Simulation summary

At the r2SCAN level, HfNbO₄ (space group I4₁md, No. 109) shows an elastic constant (C11) of 464 GPa, an elastic constant (C12) of 35.5 GPa, an elastic constant (C13) of 186 GPa, an elastic constant (C33) of 338 GPa, an elastic constant (C44) of 80.4 GPa and an elastic constant (C66) of 41.3 GPa.

At the r2SCAN level, Y₃PdPtAgIn₃ (space group P-6, No. 174) (remark: metallic, and in good metals electrons carry most of the heat) shows a bulk over shear modulus of 2.24, a longitudinal sound speed of 4.15 km/s, a transverse sound speed of 2.19 km/s, a mean sound speed of 2.45 km/s, a Debye temperature of 260 K and a minimum lattice thermal conductivity of 0.60 W/(m K).

According to r2SCAN, SrCo₂In₉ (10-11) (space group P6/mmm, No. 191) (spin polarization neglected) has a surface energy of 0.76 J/m².

According to r2SCAN, Nb₃RhIr₂ (space group P4/mmm, No. 123) has a resistivity times mean free path along worst axis of 7.77 ×10⁻¹⁶ Ω m².

At the HSE06 level, Hg substituting for Bi in Bi2Si3O9 (space group P63/m) (1 in 4) shows a calculated widest gap near the Fermi level of 3.040 eV, a calculated gap between filled and empty levels of 0.212 eV, a net spin moment of the cell of 1 μB and a largest spin moment on one atom of 0.163 μB.

At the r2SCAN level, Ge substituting for Sb (next to 3 Pt) in Ba2PtCuSb2 (space group P-6m2) (1 in 8) shows a density of states within about 0.4 eV of the Fermi level of 0.345 states/eV per atom.

According to PBEsol, Cs2AgRhF6 (space group Fm-3m) has a lowest optical phonon at the zone centre (negative if imaginary) of 67.12 cm⁻¹ and a birefringence (extraordinary less ordinary index) of 0.000.

At the r2SCAN level, ZnRhF₆ (10-11) (space group R-3, No. 148) (terminated by half a plane of Zn over F, from the bulk band edges) shows a surface ionization energy of 8.14 eV.

According to r2SCAN, pyrite-type RuS₂ (space group Pa-3, No. 205) has a highest mode slope of 3.5 cm-1/GPa, a highest mode Gruneisen parameter of 1.51, a least Gruneisen parameter of modes from 50 cm-1 of 0.89 and a bulk modulus of 183 GPa.

At the r2SCAN+rVV10 level, TlGeAsO₄ (space group P2₁/m, No. 11) shows a mean Bader basin volume (Tl) of 31.4 Å³, a mean Bader basin volume (Ge) of 8.0 Å³, a mean Bader basin volume (As) of 16.6 Å³ and a mean Bader basin volume (O) of 16.2 Å³.

According to r2SCAN, InAl₃As₃N (space group Pm, No. 6) has a mean distance from the N site to its 4 nearest neighbours of 2.062 Å.

According to r2SCAN+rVV10, minyulite (KAl₂(PO₄)₂F·4H₂O) has a hole density of states mass of 21 m_e, an effective density of valence states at 300 K of 2.3e+21 per cm³ and a distance to the next valence band of 0.00 eV.

According to PBEsol, HgAlGaSe₂ (space group C2/m, No. 12) has a formation energy of -0.45 eV per atom.

According to r2SCAN, Y₃PdO (space group Cmcm, No. 63) has a mean Bader charge (Y) of 1.41 e, a mean Bader charge (Pd) of -2.47 e and a mean Bader charge (O) of -1.57 e.

At the r2SCAN+rVV10 with HSE06 band edges level, N_S in molybdenite (MoS₂) (space group P6₃/mmc, No. 194) shows a transition level above valence band (0/-1) of 0.14 eV and a transition level below conduction band (0/-1) of 1.33 eV.

According to r2SCAN+rVV10, C₃H₅N₃O₅Sr (space group Ima2, No. 46) has an energy above hull of 31 meV/atom, a cohesive energy of 5.00 eV/atom and a density of 2.72 g/cm³.